Task: estimate the PET-OMat-S (machine-learned potential) result for rhombohedral Ti5Al2C2N (No. 166).
Answer: unit cell volume (hexagonal axes, 30 atoms) 390.0 Å³

Task: estimate the r2SCAN result for rhombohedral In2Sb4Te (No. 166).
Answer: unit cell volume (hexagonal axes, 21 atoms) 646.2 Å³

Task: estimate the MACE-MPA-0 (machine-learned potential) result for alpha-silicon nitride.
Answer: unit cell volume (28 atoms) 298.0 Å³ and volume per atom 10.64 Å³

Task: estimate the r2SCAN result for monoclinic ZnSnP4O12 (No. 15).
Answer: unit cell volume (Z = 4) 982.1 Å³ and volume per atom 13.64 Å³

Q: What does PBEsol give for Sc2PSb (P4/mmm)?
A: The unit cell volume is 85.52 Å³ and the number of formula units Z is 1.

Q: What does vdW-DF-cx give for tetragonal TlInAl2Po4 (No. 97)?
A: The unit cell volume (Z = 2) is 518.1 Å³ and the volume per atom is 32.38 Å³.

Task: estimate the PET-MAD-S 1.6 (machine-learned potential) result for tetragonal SrSe2 (No. 139).
Answer: unit cell volume 182.9 Å³ and number of formula units Z 2

Task: estimate the r2SCAN result for tetragonal Mo2FeSi2 (No. 127).
Answer: unit cell volume (Z = 2) 136.3 Å³ and volume per atom 13.63 Å³

Task: estimate the PBEsol result for Ta5NbCd3Ag (Amm2).
Answer: unit cell volume (20 atoms) 365.0 Å³ and volume per atom 18.25 Å³

Q: What does HISS give for cubic AgCu (No. 221)?
A: The unit cell volume is 29.94 Å³ and the number of formula units Z is 1.

Task: estimate the r²SCAN+D3(BJ) result for hexagonal B4N3As (No. 187).
Answer: unit cell volume 90.97 Å³ and number of formula units Z 1

Task: estimate the RPBE result for CsRbCl2 (R-3m).
Answer: unit cell volume (hexagonal axes, 12 atoms) 539.5 Å³ and volume per atom 44.96 Å³

Q: What does rev-vdW-DF2 give for tetragonal lead iodide (No. 129)?
A: The unit cell volume (6 atoms) is 230.6 Å³.

Task: estimate the SevenNet-l3i5+D3(BJ) (machine-learned potential) result for CaBaHf2O6 (P4/mmm).
Answer: unit cell volume 141.0 Å³ and number of formula units Z 1

Task: estimate the r2SCAN result for tetragonal Na5Fe3O8 (No. 96).
Answer: unit cell volume 683.5 Å³ and number of formula units Z 4

Task: estimate the GAM result for trigonal MgSc2GeO6 (No. 164).
Answer: unit cell volume (10 atoms) 127.3 Å³

Q: What does PET-OMAD-S (machine-learned potential) give for Ni3In2Se2 (R-3m)?
A: The unit cell volume (hexagonal axes) is 348.2 Å³ and the number of atoms in the cell is 21.

Q: What does SevenNet-l3i5 (machine-learned potential) give for rhombohedral GeSi7 (No. 166)?
A: The unit cell volume (hexagonal axes) is 560.9 Å³ and the number of formula units Z is 3.

Task: estimate the r²SCAN+U result for triclinic ZnSc2CrO6 (No. 1).
Answer: unit cell volume (20 atoms) 219.6 Å³

Task: estimate the SevenNet-0 (machine-learned potential) result for tetragonal Na4PtO4 (No. 87).
Answer: unit cell volume (Z = 2) 259.1 Å³

Q: What does r2SCAN give for cubic VFeCoGa (No. 216)?
A: The unit cell volume (Z = 4) is 189.8 Å³.

Task: estimate the PET-OMAD-S (machine-learned potential) result for cubic lanthanum hexaboride (No. 221).
Answer: unit cell volume (7 atoms) 72.26 Å³

Q: What does r²SCAN+rVV10 give for orthorhombic K2CuMnSe4 (No. 70)?
A: The unit cell volume is 1671 Å³ and the number of formula units Z is 8.

Task: estimate the MACE-MPA-0 (machine-learned potential) result for trigonal Sn2GeTe3 (No. 164).
Answer: unit cell volume 184.3 Å³ and number of atoms in the cell 6

Q: What does SevenNet-0 (machine-learned potential) give for orthorhombic Ta3AsP2 (No. 44)?
A: The unit cell volume is 398.5 Å³ and the number of formula units Z is 4.

Q: What does r2SCAN give for orthorhombic indium tantalate (No. 65)?
A: The unit cell volume (12 atoms) is 148.2 Å³.

Task: estimate the r2SCAN result for hexagonal ZrRhIr (No. 194).
Answer: unit cell volume (6 atoms) 96.54 Å³

Task: estimate the SevenNet-0 (machine-learned potential) result for trigonal NbMn8Fe3 (No. 156).
Answer: unit cell volume 140.7 Å³ and number of formula units Z 1

Task: estimate the r2SCAN result for InGa2AlP4 (P-42m).
Answer: unit cell volume (8 atoms) 172.6 Å³

Q: What does r2SCAN give for CsLi3Te2 (P-3m1)?
A: The unit cell volume is 173.6 Å³ and the number of formula units Z is 1.

Task: estimate the r2SCAN result for rhombohedral Sr2SeS (No. 166).
Answer: unit cell volume (hexagonal axes) 350.3 Å³ and number of formula units Z 3

Q: What does PBEsol give for rhombohedral Hf2Zr2N3 (No. 160)?
A: The unit cell volume (hexagonal axes) is 277.6 Å³ and the number of atoms in the cell is 21.